Computed values

We ran r²SCAN+rVV10 on Cs(C2HO4)(C2H2O4)·2H2O (space group P-1) and found that its energy above the convex hull is 53 meV/atom, its atomization energy per atom is 4.69 eV atom⁻¹ and its theoretical density is 2.52 g/cm^3.
We ran r²SCAN+U on triclinic Ca₂LaMoO₆ (space group P-1, No. 2) and found that its energy above the convex hull is 96 meV/atom and its theoretical density is 4.54 g/cm^3.
When triclinic C₇H₈N₂O₈ (space group P-1, No. 2) is calculated with r²SCAN+rVV10, the energy above the convex hull is 161 meV/atom, the atomization energy per atom is 4.93 eV atom⁻¹ and the theoretical density is 1.86 g/cm^3.
We ran r²SCAN on tetragonal BaNd₂PtO₅ (space group P4/mbm, No. 127) (remark: 4f levels left out) and found that its energy above the convex hull is 0.0 meV/atom, its theoretical density is 8.53 g/cm^3 and its formation energy with SOC is -2.857 eV atom⁻¹.
When triclinic KCo(SO₄)₂ (space group P-1, No. 2) is calculated with r²SCAN+U, the energy above the convex hull is 8 meV/atom and the theoretical density is 3.03 g/cm^3.
When orthorhombic lanthanum oxide fluoride (space group Pnma, No. 62) is calculated with r²SCAN, the energy above the convex hull is 16 meV/atom, the atomization energy per atom is 6.69 eV atom⁻¹ and the theoretical density is 6.07 g/cm^3. In experiments on LaOF (CaF2 type, Fm-3m), the density is 6 g/cm³ (X-ray density from lattice constants, X-ray diffraction).
We ran r²SCAN on tetragonal CsNa₂SbO₄ (space group I-42m, No. 121) and found that its energy above the convex hull is 75 meV/atom, its atomization energy per atom is 3.81 eV atom⁻¹, its theoretical density is 4.17 g/cm^3 and its formation energy with SOC is -1.711 eV atom⁻¹.
We ran r²SCAN+rVV10 on monoclinic TeOF₂ (space group P2₁, No. 4) and found that its energy above the convex hull is 0.0 meV/atom, its atomization energy per atom is 3.65 eV atom⁻¹, its theoretical density is 5.16 g/cm^3 and its formation energy with SOC is -1.850 eV atom⁻¹.
When monoclinic Na₂NdBiTe₄ (space group P2/m, No. 10) is calculated with r²SCAN+rVV10 (remark: 4f levels left out), the energy above the convex hull is 8 meV/atom, the theoretical density is 5.79 g/cm^3 and the formation energy with SOC is -1.066 eV atom⁻¹.
We ran r²SCAN on PtGeS (space group Pca21) and found that its energy above the convex hull is 0.0 meV/atom, its atomization energy per atom is 4.85 eV atom⁻¹, its theoretical density is 9.70 g/cm^3 and its formation energy with SOC is -0.665 eV atom⁻¹.
We ran r²SCAN on monoclinic lanthanum orthotantalate (space group P2₁/c, No. 14) and found that its energy above the convex hull is 110 meV/atom, its atomization energy per atom is 7.29 eV atom⁻¹, its theoretical density is 7.54 g/cm^3 and its formation energy with SOC is -3.409 eV atom⁻¹.
When cubic CoSc₂O₄ (space group Fd-3m, No. 227) is calculated with r²SCAN+U, the energy above the convex hull is 35 meV/atom and the theoretical density is 4.22 g/cm^3.